Within r²SCAN+rVV10, C10H10N2S6Zn [C2/c] is found to have a calculated band gap of 2.5 eV.
LuRh4B4 [I4_1/acd, No. 142] was studied in r2SCAN meta-GGA, where its mean interband ε2 from 800 to 2500 nm equals 37.
Cu2Se3 [R-3m, No. 166] was studied in r²SCAN+rVV10, where its formation energy equals -0.1 eV/atom.
Within r²SCAN+rVV10, RbLiSiAs2 [C2/m, No. 12] is found to have an electron mass (along b) of 0.090 m_e, an electron mass (at 11° from c) of 0.45 m_e and an electron mass (at 11° from the normal to the bc plane) of 0.94 m_e.
Ho5Ni2Sb [I4/mcm, No. 140] was studied in r2SCAN meta-GGA, where its electrons per atom (filled shells, Ho 5d) equals 2.2, its band centre from the Fermi level (filled shells, Ho 5d) equals -1.83 eV, its electrons per atom (filled shells, Ni 3d) equals 8.8, its band centre from the Fermi level (filled shells, Ni 3d) equals -1.99 eV, its electrons per atom (filled shells, Sb 5s) equals 1.5 and its band centre from the Fermi level (filled shells, Sb 5s) equals -9.97 eV.
Mg on the Zr site in Mg6ZrO8 [Fm-3m, No. 225] was studied in r²SCAN with HSE06 band edges (remark: further charges may be stable; The perfect crystal gains by a distortion that a defect or a carrier set off in another calculation, so it is probably unstable at 0 K, and these numbers are for the undistorted form), where its zero phonon line (electron capture at charge -1) equals 3.89 eV, its relaxation energy (electron capture at charge -1) equals 1.29 eV, its mean phonon energy (electron capture at charge -1) equals 64 meV, its lower bound on the Huang Rhys factor (electron capture at charge -1) equals 20.2, its classical barrier to nonradiative capture (electron capture at charge -1) equals 1.31 eV and its emission peak if radiative (electron capture at charge -1) equals 2.60 eV.
MnNi6Sn [P4/mmm, No. 123] was studied in SevenNet-l3i5 (machine-learned potential), where its volume equals 12 Å³/atom.
Ca4As2BrI [R-3m, No. 166] was studied in DFT (PBEsol), where its lowest optical phonon at the zone centre (negative if imaginary) equals 44.10 cm⁻¹, its mean electronic relative permittivity equals 6.407, its long-wavelength refractive index (mean over directions) equals 2.531 and its birefringence (extraordinary less ordinary index) equals -0.167.
Cs2LiIrCl6 [P-3m1, No. 164] was studied in r²SCAN+rVV10, where its volume equals 26 Å³/atom.
NiCo2Te4 [Fd-3m, No. 227] was studied in HSE06 hybrid DFT, where its calculated band gap with spin-orbit coupling equals 0.00 eV.
Within r²SCAN+rVV10 and r²SCAN, Ag3InGa2Se6 [I-4, No. 82] is found to have an elastic constant (C11) of 74.0 GPa, an elastic constant (C12) of 52.6 GPa, an elastic constant (C13) of 52.3 GPa, an elastic constant (C33) of 66.5 GPa, an elastic constant (C44) of 14.7 GPa and an elastic constant (C66) of 23.6 GPa.
half-Heusler YNiBi was studied in r2SCAN meta-GGA, where its strongest Raman line equals 148 cm-1, its strongest Raman line percent of area equals 91, its strongest Raman line efficiency equals 45000 ×10⁻⁹ per cm per sr, its total Raman efficiency equals 50000 ×10⁻⁹ per cm per sr and its mean electronic permittivity equals 19.65.
A pair made of a vacant Ga site and a vacant P site in GaP (gallium phosphide) was studied in r2SCAN meta-GGA (remark: the host may rearrange around v_Ga–v_P(-4); v_Ga can rearrange into a lower defect; v_P can rearrange into a lower defect), where its binding energy (positive if they attract) (v_Ga(-3) + v_P(-1) → v_Ga–v_P(-4)) equals 0.54 eV.
Ag2GaBO4 [I-4, No. 82] was studied in r²SCAN + SOC (remark: The undoped crystal's own electrons and holes change the coefficient by 10 μV/K or more up to 10¹⁸ per cm³ at 600 K and up to 10¹⁹ at 900 K, and the second set's often at heavier doping and lower temperature too. Those values, of which some even have their sign reversed, hang on the gap, and on giving electrons and holes the same relaxation time. r2SCAN usually makes a gap too narrow. HSE06 gives these bands a gap of 2.03 eV), where its undoped Seebeck coefficient (600 K) equals -610 μV/K and its undoped Seebeck coefficient (900 K) equals -413 μV/K.
Hf2Ni9Sn [P4/mmm, No. 123] was studied in r2SCAN meta-GGA, where its width of hyperbolic range equals 0.00 eV and its mean interband ε2 from 800 to 2500 nm equals 38.
A vacant Se site in Ga4SnSb2Se [I-42m, No. 121] was studied in r²SCAN+rVV10 with HSE06 band edges, where its zero phonon line (electron capture at charge -1) equals 0.50 eV, its relaxation energy (electron capture at charge -1) equals 0.60 eV, its mean phonon energy (electron capture at charge -1) equals 7 meV, its lower bound on the Huang Rhys factor (electron capture at charge -1) equals 85.8 and its classical barrier to nonradiative capture (electron capture at charge -1) equals 0.00 eV.
Na2ScO6I [R-3, No. 148] was studied in DFT (PBEsol), where its elastic constant C13 equals 73.99 GPa, its elastic constant C33 equals 206.9 GPa, its elastic constant C44 equals 54.91 GPa, its Poisson's ratio (Hill average) equals 0.274, its longitudinal speed of sound in a polycrystal equals 6.924 km/s and its transverse speed of sound in a polycrystal equals 3.863 km/s.
Within r2SCAN meta-GGA, KMnAs [P4/nmm, No. 129] is found to have a formation energy of -0.7 eV/atom.
Within evGW@r²SCAN, SbP3Se6 [P2_1/m, No. 11] is found to have a calculated smallest direct gap of 0.821 eV.
TlGeI3 [R-3, No. 148] (same cell size and shape as TlSnI3) was studied in HISS, where its lowest optical phonon at the zone centre (negative if imaginary) equals 14.31 cm⁻¹.
The (001) surface plane of CaRuZn [Imma, No. 74] (top layer half a layer of Zn, then Ca) was studied in r2SCAN meta-GGA, where its tensile surface stress averaged over directions equals 1.6 N/m.
Within r²SCAN+rVV10, PuIF [P4/nmm, No. 129] is found to have an electrons per atom (filled shells, F 2p) of 5.5 and a band centre from the Fermi level (filled shells, F 2p) of -8.20 eV.
SrSn(010) on a MoSe2(0001) substrate was studied in r²SCAN+rVV10 with HSE06 band edges (remark: this method failed a lab check: a barrier's change between two metals on one substrate), where its electron barrier equals 0.358 eV and its hole barrier equals 1.04 eV.
ScTi2Ir2 [Cmcm, No. 63] was studied in r2SCAN meta-GGA, where its states at Fermi level with spin-orbit coupling equals 0.55 per eV per atom and its cohesive energy with spin-orbit coupling equals 6.03 eV/atom.